Within DFT (r2SCAN), CaSnTeO6 in P312, #149 is found to have a largest linear electro-optic coefficient of 0.10 pm/V, a maximum n³r of 0.63 pm/V and a maximum electro-optic figure of merit n³r/ε (ε along the field) of 0.06 pm/V. Tl2HgSnSe4 in I-42m was studied in r²SCAN and r²SCAN+rVV10, where its largest linear electro-optic coefficient equals 1.09 pm/V, its maximum n³r equals 28.5 pm/V and its maximum electro-optic figure of merit n³r/ε (ε along the field) equals 0.96 pm/V. Within DFT (r2SCAN), Ca4Al2Si2O11 in C2, #5 is found to have a largest linear electro-optic coefficient of 1.31 pm/V, a maximum n³r of 7.76 pm/V and a maximum electro-optic figure of merit n³r/ε (ε along the field) of 0.50 pm/V. Be2Sn2As3P in C2 was studied in DFT (r2SCAN), where its largest linear electro-optic coefficient equals 1.36 pm/V, its maximum n³r equals 51.2 pm/V and its maximum electro-optic figure of merit n³r/ε (ε along the field) equals 3.99 pm/V.